DFT results

According to r2SCAN meta-GGA, Bi₂ZnTiO₆ (#107) has a mean electron effective mass of 0.36 electron masses.

According to r2SCAN meta-GGA, TlAgSnF₆ (#149) has an energy above hull of 22 meV/atom, a cohesive energy of 3.74 eV/atom, a density of 5.24 g/cm³ and a formation energy with spin-orbit coupling of -2.217 eV/atom.

At the r2SCAN meta-GGA level, Fe₂CoPt₆ (#69) shows an electrons per atom (filled shells, Fe 3d) of 6.4, a band centre from the Fermi level (filled shells, Fe 3d) of -3.96 eV, an electrons per atom (filled shells, Co 3d) of 7.6, a band centre from the Fermi level (filled shells, Co 3d) of -2.74 eV, an electrons per atom (filled shells, Pt 5d) of 9.0 and a band centre from the Fermi level (filled shells, Pt 5d) of -3.55 eV.

According to r2SCAN + spin-orbit coupling, FeNi₉Cu₂ (#123) has a magnetic anisotropy constant of -0.34 MJ/m³ and a spin magnetisation of 0.77 T.